Computed values

We ran LDA on KNbO₃ (space group P4mm) (uniaxial ε_[001] = -4.5%, ε⊥ = 0) and found that its lowest optical phonon at the zone centre (negative if imaginary) is -206.7 cm⁻¹.
We ran r²SCAN+rVV10 on ZnCoS₂ (space group P-4m2) and found that its bulk modulus is 78 GPa.
When Ge₂N₂O (space group Cmc2₁) is calculated with HSE06+BSE, the refractive index at 589 nm with excitons is 2.061. Measurements on Ge2N2O (phase not stated) find a refractive index of 1.8 (film, GeO2 layer nitrided by long ammonia anneal).
When the (100) surface of CoPd3 (space group I4/mmm) (5.7 Å film) is calculated with PBEsol, the density of states within about 0.2 eV of the Fermi level is 1.484 states/eV per atom, the spin polarisation near the Fermi level is -63.56 % and the largest spin moment on one atom is 2.196 μB.
When wurtzite-derived CdGeN₂ is calculated with HSE06, the magnetic moment is 0.00 μB/atom.
When La₃Ga₂Ge₂ (space group C2/m) is calculated with r2SCAN, the elastic constant (C46) is -6.4 GPa.
We ran r2SCAN on Hf3Zn3Al (space group Imm2) and found that its formation energy is -0.30 eV/atom.
We ran r2SCAN on Ti3Ta2Nb3 (space group Immm) and found that its formation energy is 0.08 eV/atom.
When InAlWO₆ (space group P-31c) (calculated at 600 K) is calculated with r2SCAN, the lattice thermal conductivity within one 100 nm grain (a) is 3.4 W/(m K), the lattice thermal conductivity within one 100 nm grain (b) is 3.4 W/(m K) and the lattice thermal conductivity within one 100 nm grain (c) is 2.9 W/(m K).
We ran r2SCAN on FeCo₂Pd₆ (space group C2/m) and found that its volume is 13.9 Å³/atom.
When ordered In₀.₂₅Al₀.₇₅As (space group P-43m) (calculated at 600 K) is calculated with r2SCAN, the cubic forces at classical thermal displacements percent of harmonic is 23, the four phonon percent of heat carrying phonons scattering is 22 and the tunnelling percent of conductivity is 1.
We ran r2SCAN on eta-Zr₄Ru₂N and found that its mean Bader basin volume (Zr) is 14.2 Å³, its mean Bader basin volume (Ru) is 24.5 Å³ and its mean Bader basin volume (N) is 12.4 Å³.
When ZrPd₃Ge₂ (space group Pmc2₁) is calculated with r2SCAN, the unscreened plasma energy of free electrons is 2.70 eV, the least unscreened plasma energy over polarisations is 2.43 eV, the lowest plasmon is 16.42 eV, the sunlight absorbed by an opaque piece is 47 %, the daylight through a 10 nm film is 27 % and the width of hyperbolic range is 0.00 eV.
We ran HSE06 + SOC on hole-type charge carriers in MgZnPtO₄ (space group Imma) and found that its highest power factor over relaxation time (300 K) is 5.7 ×10¹⁰ W/(m K² s), its highest power factor over relaxation time (600 K) is 15 ×10¹⁰ W/(m K² s) and its highest power factor over relaxation time (900 K) is 23 ×10¹⁰ W/(m K² s).
When alpha-Ca₂P₂O₇ is calculated with r2SCAN, the electronic permittivity is 2.62, the ionic permittivity is 5.70, the refractive index is 1.62, the birefringence is 0.015, the reflectance below the gap is 0.056 and the electronic polarisability is 12.0 Å³ per formula unit. Experiment gives it a refractive index of 1.584 (α, at 589 nm, least principal value).
When Li3Ag4Zn2 (space group P-3m1) is calculated with r2SCAN, the interband ε2 (0.5 eV) is 100, the interband ε2 (0.75 eV) is 46, the interband ε2 (1 eV) is 24, the interband ε2 (1.25 eV) is 16, the interband ε2 (1.5 eV) is 8.8 and the interband ε2 (2 eV) is 3.5.
When Sr₆Bi₂PN (space group P2₁/c) is calculated with r2SCAN, the r2SCAN gap without the coupling is 0.99 eV.
When CuZn₂GaSe₄ (space group R3m) is calculated with r²SCAN+D4, the density of states within about 0.4 eV of the Fermi level is 0.198 states/eV per atom.
We ran r2SCAN on amorphous W70Al30 (remark: a learned potential made the glass; some cells are partly ordered; this method failed its lab check) and found that its total thermal conductivity (100 K) is 1.65 W/(m K), its total thermal conductivity (150 K) is 2.36 W/(m K), its total thermal conductivity (200 K) is 3.05 W/(m K), its total thermal conductivity (250 K) is 3.76 W/(m K), its total thermal conductivity (400 K) is 5.89 W/(m K) and its total thermal conductivity (500 K) is 7.34 W/(m K).
We ran r2SCAN on Y₃CuIn₅ (space group P-62m) and found that its states at the Fermi level per eV per atom of its element (Y 4d) is 0.63, its states at the Fermi level per eV per atom of its element (Cu 3d) is 0.12, its states at the Fermi level per eV per atom of its element (In 5s) is 0.062 and its states at the Fermi level per eV per atom of its element (In 5p) is 0.22.
We ran r²SCAN+U on Rb3ZnMn2F9 (space group P-3m1) and found that its nearest neighbours (Zn–F) is 2.05 Å, its nearest neighbours (Mn–F) is 2.12 Å and its nearest neighbours (Rb–F) is 2.96 Å.
When Gd₃RhZn₂ (space group P4/mmm) is calculated with PBEsol, the formation energy is -0.48 eV/atom.
We ran r2SCAN on monoclinic LaTaO₄ and found that its density is 7.78 g/cm³, its energy above competing phases is -54 meV/atom and its cohesive energy is 7.40 eV/atom.
When LaZnInS₃ (space group Pnma) is calculated with r2SCAN, the field gradient Vzz (La) is 5.91 ×10²¹ V/m², the field gradient's asymmetry (La) is 1, the quadrupole coupling size (La) is 29.4 MHz, the highest NQR line (La) is 5.63 MHz, the field gradient Vzz (Zn) is -4.35 ×10²¹ V/m² and the field gradient's asymmetry (Zn) is 0.79.